First-principles data

[DFT-r2SCAN] c-BN (110) contacted by Ta3B4: interfacial energy per unit area (γ_int) = 4.46 J/m^2
[r2SCAN+U] W2O2(PO4)(P2O7) (space group P-1): modulus of rigidity = 28.2 GPa, Young's modulus of elasticity = 70.4 GPa, Poisson coefficient = 0.25, volumetric mass density = 4.25 g/cm³, bulk modulus B = 25.0 GPa, A_U = 7.2
[DFT-r2SCAN] Zn2Pd6Ni (space group #69): compression modulus = 169 GPa
[DFT-r2SCAN] Cs4K2CuSi2O8 (space group P42/mnm): minimum Si–O interatomic distance = 1.63 Å, minimum Cu–O interatomic distance = 1.96 Å, minimum K–O interatomic distance = 2.71 Å, minimum Cs–O interatomic distance = 2.99 Å
[DFT-r2SCAN] Ga5Co6Mg (space group #71) (remark: metallic, and in good metals electrons carry most of the heat): Pugh's ductility index (B/G) = 1.53, longitudinal speed of sound = 5.73 km s⁻¹, transverse sound velocity = 3.39 km s⁻¹, mean acoustic wave velocity = 3.75 km s⁻¹, T_D = 489 K, minimum lattice contribution to the thermal conductivity = 1.3 W/m·K
[DFT-r2SCAN] RuSnSbO6 (space group #102): Pugh's ductility index (B/G) = 2.29, longitudinal speed of sound = 7.11 km s⁻¹, transverse sound velocity = 3.73 km s⁻¹, mean acoustic wave velocity = 4.18 km s⁻¹, T_D = 550 K, minimum lattice contribution to the thermal conductivity = 1.6 W/m·K
[r2SCAN+U+rVV10] InMnCaBr5 (space group #15): DOS effective mass m_d* of the conduction band = 2.7 mₑ, effective density of states in the conduction band at room temperature = 1.1e+20 cm^-3, energy separation to the next conduction band of the same spin = 0.18 eV, hole effective mass m_h* = 1.8 mₑ, hole density-of-states effective mass = 2.1 mₑ, effective density of states at the valence band edge at room temperature = 7.5e+19 cm^-3
[BLYP, Reuss's bound, as under hydrostatic pressure] CrPdO2 delafossite: compression modulus = 145 GPa
[DFT-PBEsol] Hg5Se3Te2 (space group #160), at the lattice parameters of Cd5Se3Te2 (remark: without LO-TO splitting): highest optical phonon frequency at Γ = 174 cm^-1
[DFT-r2SCAN] SrSiF6 (space group #225): volumetric mass density = 2.77 g/cm³, energy above the convex hull of competing phases = 42 meV/atom, crystal binding energy relative to isolated atoms = 5.23 eV per atom
[DFT-r2SCAN] InAuNiY (space group #216): real part of the dielectric function at 633 nm = -8.6, ε″(633 nm) = 12
[r2SCAN+DMFT at 600 K with a fixed double counting, paramagnetic] Pd13Ni3Te2 (space group #123): DMFT bandgap E_g in the PM phase = 0.0 eV, largest unscreened (instantaneous) local moment along one axis within DMFT = 1.05 μB, largest screened local moment along one axis from paramagnetic DMFT = 0.84 μB